DFT results

Compound; Symmetry; Functional; Result
Ca₂ZnBi₂; Cmc2₁; r2SCAN+rVV10; "me* along a 0.12 mₑ; electron mass parallel to the c-axis 0.73 mₑ; effective electron mass in the b direction 0.98 mₑ"
(NH₄)₂In₂B₂P₄O₁₆(OH)₂; P-1; r2SCAN meta-GGA; "electron effective mass at 22° from [1−11] 0.52 mₑ; electron effective mass at 24° from [10−1] 0.63 mₑ; electron effective mass at 18° from [011] 0.76 mₑ"
ScNbRh₂Bi₂; Pmn2₁; r2SCAN meta-GGA; "electron mass parallel to the c-axis 0.47 mₑ; me* along a 1.1 mₑ; effective electron mass in the b direction 1.8 mₑ"
RbLiHgTe₂; I-4m2; r2SCAN+rVV10; "mn* parallel to the (001) plane 0.18 mₑ; electron mass parallel to the c-axis 0.12 mₑ"
NaOsH2Cl8; C2/m; r2SCAN+rVV10; "effective electron mass in the b direction 1.9 mₑ; me* along a 9.7 mₑ"
Mn6O7F5; Cm; r2SCAN+U; "effective electron mass in the b direction 5.2 mₑ; electron effective mass at 17° from [101] 6.7 mₑ; electron effective mass at 8° from [10−1] 17 mₑ"
NaTlHg₂Cl₈; P-1; r2SCAN+rVV10; "electron effective mass at 15° from [111] 0.67 mₑ; electron effective mass at 20° from [11−1] 0.78 mₑ; electron effective mass at 4° from [1−10] 1.2 mₑ"
La₃CuSe₆; P2₁/m; r2SCAN+rVV10; "effective electron mass in the b direction 0.080 mₑ; electron effective mass at 6° from [10−1] 4.9 mₑ; electron effective mass at 13° from [101] 6.5 mₑ"
alpha-Tb₂S₃; -; r2SCAN meta-GGA; "effective electron mass in the b direction 0.37 mₑ; electron mass parallel to the c-axis 0.48 mₑ; me* along a 0.57 mₑ"
C4H6CaN6O8P2; P21/c; r2SCAN+rVV10; "me* along a 5.5 mₑ; effective electron mass in the b direction 6.5 mₑ"
KZnPS₄; P2₁/m; r2SCAN+rVV10; "effective electron mass in the b direction 0.72 mₑ; electron effective mass along [101] 0.97 mₑ; electron effective mass in a direction tilted 23 degrees from the a axis 8.8 mₑ"
RbHoP₄O₁₂; P2₁/c; r2SCAN meta-GGA; "me* at 14° from the ab-plane normal 0.52 mₑ; effective electron mass in the b direction 0.53 mₑ; electron effective mass in a direction tilted 14 degrees from the a axis 0.56 mₑ"